Calculations on hexagonal KNbS2 (P63/mmc, #194) with r2SCAN meta-GGA yield a S_vib at 50 K of 6.0 J/(mol K), a S_vib at 100 K of 27.2 J/(mol K), a S_vib at 200 K of 70.8 J/(mol K), a S_vib at 298 K of 104.4 J/(mol K), a S_vib at 600 K of 170.0 J/(mol K) and a S_vib at 1000 K of 220.0 J/(mol K).
Calculations on Zr3Ag4Zn2 (Cccm) with r2SCAN meta-GGA yield an E_hull of 24 meV/atom, an E_coh of 3.65 eV atom⁻¹, a total DOS at the Fermi energy of 0.33 per eV per atom, a band value of the electronic specific heat coefficient of 7.02 mJ/(mol K²) and a mass density of 8.62 g/cm^3.
Calculations on orthorhombic Ca3RhGa2 (Pnma, #62) with r2SCAN meta-GGA yield an E_hull of 38 meV/atom, an E_coh of 3.44 eV atom⁻¹, a total DOS at the Fermi energy of 0.60 per eV per atom, a band value of the electronic specific heat coefficient of 8.52 mJ/(mol K²) and a mass density of 3.89 g/cm^3.
Calculations on Tm3Ir (Pnma) with r2SCAN meta-GGA (remark: 4f levels left out) yield an E_hull of 0.0 meV/atom, a total DOS at the Fermi energy of 0.73 per eV per atom, a band value of the electronic specific heat coefficient of 6.84 mJ/(mol K²), a mass density of 11.53 g/cm^3 and a formation energy with SOC of -0.715 eV atom⁻¹.
With PBEsol+DMFT, we obtain for a (010)-oriented surface of orthorhombic Rh2AgZn3 (Cmmm, #65) (6.3 Å thick film) a Sommerfeld parameter γ of 4.398 mJ/(mol K²).
With r2SCAN meta-GGA, we obtain for orthorhombic Sc4Sb3Se (Pmm2, #25) an E_hull of 23 meV/atom, an E_coh of 4.57 eV atom⁻¹, a total DOS at the Fermi energy of 0.39 per eV per atom, a band value of the electronic specific heat coefficient of 7.28 mJ/(mol K²), a mass density of 5.23 g/cm^3 and a formation energy with SOC of -1.285 eV atom⁻¹.
With r2SCAN meta-GGA, we obtain for CePdAl3 (I4mm) an E_hull of 0.0 meV/atom, an E_coh of 4.48 eV atom⁻¹, a total DOS at the Fermi energy of 0.72 per eV per atom, a band value of the electronic specific heat coefficient of 8.45 mJ/(mol K²) and a mass density of 5.46 g/cm^3.
With PBEsol+DMFT, we obtain for a (110)-oriented surface of cubic LaYRhCu (F-43m, #216) (4.9 Å thick film) a Sommerfeld parameter γ of 8.412 mJ/(mol K²).
Calculations on monoclinic Y3RhSi3 (C2/m, #12) with r2SCAN meta-GGA yield an E_hull of 0.0 meV/atom, an E_coh of 5.54 eV atom⁻¹, a total DOS at the Fermi energy of 0.52 per eV per atom, a band value of the electronic specific heat coefficient of 8.54 mJ/(mol K²) and a mass density of 5.32 g/cm^3.
Calculations on Nb5VMo6 (Immm) with r2SCAN meta-GGA yield an E_hull of 19 meV/atom, an E_coh of 6.00 eV atom⁻¹, a total DOS at the Fermi energy of 0.57 per eV per atom, a band value of the electronic specific heat coefficient of 16.2 mJ/(mol K²) and a mass density of 9.27 g/cm^3.
With r2SCAN+rVV10, we obtain for monoclinic Ba3Sn2Bi2 (C2/m, #12) an E_hull of 117 meV/atom, an E_coh of 3.50 eV atom⁻¹, a total DOS at the Fermi energy of 0.28 per eV per atom, a band value of the electronic specific heat coefficient of 4.69 mJ/(mol K²), a mass density of 6.45 g/cm^3 and a formation energy with SOC of -0.830 eV atom⁻¹.
Calculations on tetragonal Ba2IrO4 (I41/acd, #142) with r2SCAN meta-GGA yield a S_vib at 50 K of 18.9 J/(mol K), a S_vib at 100 K of 60.9 J/(mol K), a S_vib at 200 K of 136.5 J/(mol K), a S_vib at 298 K of 192.5 J/(mol K), a S_vib at 600 K of 304.5 J/(mol K) and a S_vib at 1000 K of 391.3 J/(mol K).
With r2SCAN, harmonic, we obtain for orthorhombic HfCoBe (Pnma, #62) a r2SCAN vibrational entropy at 298 K of 80.4 J/(mol K), a highest optical phonon frequency at the Gamma point calculated with r2SCAN without LO/TO splitting of 549 1/cm, a r²SCAN minimum phonon frequency (negative if imaginary, otherwise set to 0) of 0 1/cm, a minimum optical phonon frequency at q = 0 (r2SCAN, imaginary given as negative) of 87 1/cm, an average phonon frequency ⟨ω⟩ calculated with r2SCAN of 261 1/cm and a ZPVE (r²SCAN) of 48.6 meV/atom.
Calculations on orthorhombic Au3Zn4 (Immm, #71) with r2SCAN meta-GGA yield an E_hull of 17 meV/atom, an E_coh of 2.51 eV atom⁻¹, a total DOS at the Fermi energy of 0.24 per eV per atom, a band value of the electronic specific heat coefficient of 3.99 mJ/(mol K²), a mass density of 13.04 g/cm^3 and a formation energy with SOC of -0.211 eV atom⁻¹.
Calculations on orthorhombic TiAlS3 (Pnma, #62) with PBEsol+DMFT yield a Sommerfeld parameter γ of 29.640 mJ/(mol K²).
With r2SCAN meta-GGA, we obtain for Co3Al (Fm-3m) an E_hull of 43 meV/atom, an E_coh of 4.67 eV atom⁻¹, a total DOS at the Fermi energy of 0.71 per eV per atom, a band value of the electronic specific heat coefficient of 6.72 mJ/(mol K²) and a mass density of 7.48 g/cm^3.
With r2SCAN meta-GGA, we obtain for Y2NiC4 (Ibam) an E_hull of 53 meV/atom, an E_coh of 6.57 eV atom⁻¹, a total DOS at the Fermi energy of 0.20 per eV per atom, a band value of the electronic specific heat coefficient of 3.29 mJ/(mol K²) and a mass density of 5.20 g/cm^3.
Calculations on LaAu2Zn (Cmcm) with r2SCAN meta-GGA yield an E_hull of 37 meV/atom, an E_coh of 3.75 eV atom⁻¹, a total DOS at the Fermi energy of 0.67 per eV per atom, a band value of the electronic specific heat coefficient of 6.32 mJ/(mol K²), a mass density of 11.21 g/cm^3 and a formation energy with SOC of -0.707 eV atom⁻¹.
With r2SCAN meta-GGA, we obtain for monoclinic Ba3Pt4Ga2 (C2/m, #12) an E_hull of 44 meV/atom, an E_coh of 4.70 eV atom⁻¹, a total DOS at the Fermi energy of 0.40 per eV per atom, a band value of the electronic specific heat coefficient of 8.46 mJ/(mol K²), a mass density of 9.52 g/cm^3 and a formation energy with SOC of -0.828 eV atom⁻¹.
Calculations on tetragonal HoCr2Si2 (I4/mmm, #139) with r2SCAN meta-GGA yield an E_hull of 0.0 meV/atom, a total DOS at the Fermi energy of 0.42 per eV per atom, a band value of the electronic specific heat coefficient of 4.95 mJ/(mol K²), a mass density of 6.46 g/cm^3 and a net magnetisation without the 4f contribution of 0.00 μB per formula unit.
With PBEsol+DMFT, we obtain for HfZrTi2Ge2 (P4mm) (1 + 1 superlattice) a Sommerfeld parameter γ of 14.484 mJ/(mol K²).
Calculations on RbBi(SCN)4 (P21212) with r2SCAN meta-GGA yield an isochoric molar heat capacity at 50 K of 102 J/(mol K), an isochoric molar heat capacity at 100 K of 165 J/(mol K), an isochoric molar heat capacity at 200 K of 225 J/(mol K), an isochoric molar heat capacity at 298 K of 259 J/(mol K), an isochoric molar heat capacity at 600 K of 302 J/(mol K) and an isochoric molar heat capacity at 1000 K of 326 J/(mol K).
Calculations on VNb (P4/nmm) with PBEsol+DMFT yield a Sommerfeld parameter γ of 10.044 mJ/(mol K²). In the lab, VNb (Im-3m) shows a Sommerfeld coefficient of 16.4 mJ/(mol K²).
With r2SCAN meta-GGA, we obtain for MgRuZn4 (Immm) an E_hull of 44 meV/atom, an E_coh of 2.47 eV atom⁻¹, a total DOS at the Fermi energy of 0.33 per eV per atom, a band value of the electronic specific heat coefficient of 4.68 mJ/(mol K²) and a mass density of 7.54 g/cm^3.
With r2SCAN meta-GGA, we obtain for CuMnCrS4 (Imma) a S_vib at 50 K of 9.8 J/(mol K), a S_vib at 100 K of 42.7 J/(mol K), a S_vib at 200 K of 116.9 J/(mol K), a S_vib at 298 K of 175.0 J/(mol K), a S_vib at 600 K of 289.1 J/(mol K) and a S_vib at 1000 K of 376.6 J/(mol K).
With r2SCAN meta-GGA, we obtain for monoclinic Y5Pt2O12 (C2/m, #12) a S_vib at 50 K of 19 J/(mol K), a S_vib at 100 K of 82 J/(mol K), a S_vib at 200 K of 234 J/(mol K), a S_vib at 298 K of 367 J/(mol K), a S_vib at 600 K of 656 J/(mol K) and a S_vib at 1000 K of 887 J/(mol K).
With r2SCAN meta-GGA, we obtain for NiAl3 with 1/8 substitution of Ni atoms by Ag a relative volume of formation of -0.56 %, an energy of formation ΔEf of -0.3455 eV/atom and an E_hull (compound itself excluded from the hull) of 0.0175 eV/atom.
Calculations on tetragonal Rb3ZnF7 (P4/mbm, #127) with r2SCAN meta-GGA yield an E_hull of 34 meV/atom, an E_coh of 3.27 eV atom⁻¹, a total DOS at the Fermi energy of 0.72 per eV per atom, a band value of the electronic specific heat coefficient of 18.7 mJ/(mol K²) and a mass density of 4.00 g/cm^3.
With r2SCAN meta-GGA, we obtain for rhombohedral Mn3TiS6 (R3, #146) an isochoric molar heat capacity at 50 K of 49 J/(mol K), an isochoric molar heat capacity at 100 K of 134 J/(mol K), an isochoric molar heat capacity at 200 K of 207 J/(mol K), an isochoric molar heat capacity at 298 K of 229 J/(mol K), an isochoric molar heat capacity at 600 K of 244 J/(mol K) and an isochoric molar heat capacity at 1000 K of 247 J/(mol K).
With r2SCAN meta-GGA, we obtain for orthorhombic CdGaON (Pca21, #29) a S_vib at 50 K of 8.8 J/(mol K), a S_vib at 100 K of 26.8 J/(mol K), a S_vib at 200 K of 61.2 J/(mol K), a S_vib at 298 K of 89.6 J/(mol K), a S_vib at 600 K of 150.0 J/(mol K) and a S_vib at 1000 K of 198.8 J/(mol K).
With r2SCAN+rVV10, we obtain for cubic thulium bismuthide (TmBi) (Fm-3m, #225) a S_vib at 50 K of 17.8 J/(mol K), a S_vib at 100 K of 43.4 J/(mol K), a S_vib at 200 K of 75.2 J/(mol K), a S_vib at 298 K of 94.6 J/(mol K), a S_vib at 600 K of 129.2 J/(mol K) and a S_vib at 1000 K of 154.6 J/(mol K).
Calculations on orthorhombic FeCoB2 (Pmc21, #26) with r2SCAN+DMFT at 600 K with a fixed double counting yield a relative DMFT spectral weight of the magnetic ions at the poorer gap edge (taken as 0 for no gap or a gap set by a wide band) of 0.00 % and an electronic heat capacity coefficient by DMFT of 17.88 mJ/(mol K²).